Formula & Space group & Theory & Remark & Result \\
\hline
monoclinic Ta$_{3}$CN$_{2}$ & C2/m & PBEsol & - & cell volume 256.8 Å³; number of formula units Z 4 \\
cubic LiMgSn & F$\bar{4}$3m & r²SCAN+rVV10 & - & conventional cell volume 293.5 Å³; number of atoms in the cell 12 \\
monoclinic Al$_{3}$RhCo$_{4}$Ir$_{4}$ & P2/m & r²SCAN & - & unit cell volume (12 atoms) 158.1 Å³; volume per atom 13.17 Å³ \\
WZr2S4Se2 & P-6m2 & rev-vdW-DF2 & - & unit cell volume (Z = 1) 198.8 Å³ \\
NiAl2 & P-3m1 & EAM (force field) & doubtful: it relaxed to a cell whose proportions differ from the given one's by over 8% & cell volume (Z = 1) 44.54 Å³ \\
LiIO2F2 & Cmcm & r²SCAN & - & unit cell volume (Z = 4) 318.0 Å³ \\
trigonal ZnNiSb$_{2}$ & P$\bar{3}$m1 & vdW-DF3-opt2 & - & cell volume V 79.02 Å³; number of atoms in the cell 4; volume per atom 19.75 Å³ \\
MgO & P4/mmm & rev-vdW-DF2 & - & unit cell volume (2 atoms) 32.15 Å³ \\